InRuSc$_{2}$ (space group P4/mmm) by r²SCAN → free-carrier plasma frequency 4.3 eV, r.m.s. band velocity at the Fermi level 0.68 ×10⁶ m/s, N(E$_{F}$) for both spins 0.30 per eV per atom, λ$_{ep}$ 0.21, transport e-ph coupling strength (λ$_{tr}$) 0.22, median phonon energy weighted by α_tr²F(ω)/ω 13 meV
ScNi4Si (space group Cmmm) by r²SCAN → ħω_p,a 4.1 eV, plasma energy ħω_p in the b direction 5.1 eV, c-axis plasma frequency 4.5 eV
D022 hafnium trialuminide by r²SCAN → free-carrier plasma frequency 5.0 eV, r.m.s. band velocity at the Fermi level 0.75 ×10⁶ m/s, logarithmic average phonon frequency ω$_{log}$ 24 meV, α²F(ω)/ω-weighted RMS phonon energy 29 meV, product λ⟨ω²⟩ of electron-phonon coupling strength and mean-square phonon energy 170 meV², phonon energy at which the cumulative electron-phonon coupling λ(ω) reaches half its total 28 meV
Ga$_{5}$PtSc$_{3}$ (space group P$\bar{6}$2m) by PBEsol+SOC → ħω_p,a 2.4 eV, c-axis plasma frequency 2.9 eV
MAX-phase AlNTi$_{2}$ by r²SCAN → free-carrier plasma frequency 3.9 eV, r.m.s. band velocity at the Fermi level 0.41 ×10⁶ m/s, logarithmic average phonon frequency ω$_{log}$ 36 meV, α²F(ω)/ω-weighted RMS phonon energy 42 meV, product λ⟨ω²⟩ of electron-phonon coupling strength and mean-square phonon energy 500 meV², phonon energy at which the cumulative electron-phonon coupling λ(ω) reaches half its total 35 meV
NiPdSi (space group P-62m) by r²SCAN → free-carrier plasma frequency 3.8 eV, r.m.s. band velocity at the Fermi level 0.54 ×10⁶ m/s, logarithmic average phonon frequency ω$_{log}$ 16 meV, α²F(ω)/ω-weighted RMS phonon energy 23 meV, product λ⟨ω²⟩ of electron-phonon coupling strength and mean-square phonon energy 130 meV², phonon energy at which the cumulative electron-phonon coupling λ(ω) reaches half its total 14 meV
FeGe$_{3}$Mn$_{2}$ (space group Cmmm) by GGA-PBEsol → majority-spin plasma energy 3.6 eV, density of states at the Fermi energy in the majority spin channel 0.16 per eV per atom, e–ph coupling parameter λ$_{maj}$ of majority-spin electrons 0.19, majority-spin transport electron-phonon coupling constant 0.18, ħω_p (minority spin) 2.2 eV, minority-spin DOS at E$_{F}$ 0.30 per eV per atom
ditantalum silicide (Ta$_{2}$Si) (space group I4/mcm) by r²SCAN → ħω_p,a 3.3 eV, c-axis plasma frequency 4.1 eV
MgZr3N (space group Pm-3m) by r²SCAN → free-carrier plasma frequency 3.7 eV, r.m.s. band velocity at the Fermi level 0.46 ×10⁶ m/s, N(E$_{F}$) for both spins 0.45 per eV per atom, λ$_{ep}$ 0.38, transport e-ph coupling strength (λ$_{tr}$) 0.41, median phonon energy weighted by α_tr²F(ω)/ω 18 meV
Ag$_{2}$IrMg$_{2}$ (space group I4/mmm) by r²SCAN → free-carrier plasma frequency 6.2 eV, r.m.s. band velocity at the Fermi level 0.93 ×10⁶ m/s, logarithmic average phonon frequency ω$_{log}$ 11 meV, α²F(ω)/ω-weighted RMS phonon energy 18 meV, product λ⟨ω²⟩ of electron-phonon coupling strength and mean-square phonon energy 64 meV², phonon energy at which the cumulative electron-phonon coupling λ(ω) reaches half its total 11 meV
NRe$_{3}$ (space group P$\bar{6}$m2) by r²SCAN → ħω_p,a 5.7 eV, c-axis plasma frequency 7.2 eV
AlSiSr (space group P$\bar{6}$m2) by r²SCAN → free-carrier plasma frequency 4.0 eV, r.m.s. band velocity at the Fermi level 0.63 ×10⁶ m/s, logarithmic average phonon frequency ω$_{log}$ 14 meV, α²F(ω)/ω-weighted RMS phonon energy 18 meV, product λ⟨ω²⟩ of electron-phonon coupling strength and mean-square phonon energy 240 meV², phonon energy at which the cumulative electron-phonon coupling λ(ω) reaches half its total 13 meV
InNbS2 (space group P-6m2) by r²SCAN → free-carrier plasma frequency 3.1 eV, r.m.s. band velocity at the Fermi level 0.43 ×10⁶ m/s, N(E$_{F}$) for both spins 0.43 per eV per atom, λ$_{ep}$ 0.70, transport e-ph coupling strength (λ$_{tr}$) 0.83, median phonon energy weighted by α_tr²F(ω)/ω 7.7 meV
BiCu$_{3}$Se$_{4}$ (space group I$\bar{4}$2m) by r²SCAN → ħω_p,a 2.7 eV, c-axis plasma frequency 2.4 eV
NiPTa$_{4}$ (space group P4/mcc) by PBEsol+SOC → free-carrier plasma frequency 2.8 eV, r.m.s. band velocity at the Fermi level 0.24 ×10⁶ m/s, N(E$_{F}$) for both spins 0.81 per eV per atom, λ$_{ep}$ 0.55, transport e-ph coupling strength (λ$_{tr}$) 0.57, median phonon energy weighted by α_tr²F(ω)/ω 15 meV